Calculated properties

Q: What does r2SCAN meta-GGA give for ZnHg3S2TeSe [Imm2]?
A: The cell volume (32 atoms) is 878.4 Å³.

Q: What does r2SCAN meta-GGA give for tetragonal CrMnPt4Al2 [P4/mmm] (remark: not the ground state)?
A: The volume of the conventional unit cell (Z = 1) is 116.5 Å³.

Q: What does GGA-PBEsol give for monoclinic BaHfAsPO8 [Cm]?
A: The cell volume V is 365.5 Å³ and the number of formula units Z is 2.

Task: estimate the r2SCAN meta-GGA result for monoclinic K3Cu2Au11 [P21/m].
Answer: unit cell volume 672.3 Å³ and number of atoms in the cell 32